FeOsO₄ (I4₁md, No. 109) | r²SCAN+U | average volume per atom: 11 Å^3/atom